DFT results

At the DFT-HSE06 level, C1 Hf3 Ni1 in Cmcm shows a volume of the conventional unit cell (20 atoms) of 322.7 Å³. At the DFT-PBE level, F1 P1 Sr1 Zn1 in P4/nmm shows a unit cell volume (Z = 2) of 148.4 Å³. At the DFT-r2SCAN level, Hf4Te3Se5 in Pm shows a conventional cell volume of 349.8 Å³ and a number of formula units Z of 1. According to MACE-MPA-0 (machine-learned potential), Cd2 S2 Se3 Zn3 in Imm2 has a unit cell volume (20 atoms) of 491.3 Å³ and a volume per atom of 24.57 Å³. At the DFT-HSE06 level, Hg5Ga2Se8 in I-4m2 shows a cell volume V (30 atoms) of 834.6 Å³. At the PET-OMAD-S (machine-learned potential) level, Ga1 In2 N6 Sc3 in C2/m shows a unit cell volume (24 atoms) of 272.2 Å³. According to BLYP, Ba1 N3 V1 in Cmcm has a volume of the conventional unit cell of 335.9 Å³ and a number of atoms in the cell of 20. According to DFT-PBEsol, GaAl4As4Sb in Imm2 has a volume of the conventional unit cell (20 atoms) of 480.7 Å³. At the AM05 level, CaAu2AgZn2 in P-3m1 shows a cell volume of 111.0 Å³ and a number of atoms in the cell of 6. According to r2SCAN+rVV10, B2 Co2 La4 Na1 Zn2 in I4/mmm has a unit cell volume of 487.5 Å³, a number of formula units Z of 2 and a volume per atom of 22.16 Å³. At the r2SCAN+rVV10 level, I2 La2 Ni1 Si1 in P3m1 shows a cell volume V of 181.0 Å³ and a number of atoms in the cell of 6. At the r2SCAN+rVV10 level, Cd1 Hg1 O2 in P6_3/mmc shows a cell volume V (8 atoms) of 129.0 Å³.